DFT results

| compound | space group | functional | density of electronic states g(E) within roughly 0.4 eV on either side of the Fermi level [states/eV per atom] |
|---|---|---|---|
| hafnium scandium titanium phosphide Hf3ScTi4P4 | I4mm, #107 | HSE06 hybrid DFT | 0.402 |
| Ba2LaLuPd4P4 | C2/m, #12 | r²SCAN-L | 0.293 |